formula	space group	method	result
SmPdSn	P-62m	r2SCAN	unit cell volume (9 atoms) 201.9 Å³
ordered Sc$_{0.75}$In$_{0.25}$N	I4/mmm	PBEsol	volume of the conventional unit cell 184.9 Å³; number of atoms in the cell 16